Computed values

compound & space group & theory & volume of the unit cell (8 atoms) [Å³] & volume per atom [Å³] \\
\hline
Al4AsP3 & P-43m & DFT-PBEsol & 168.1 & 21.01 \\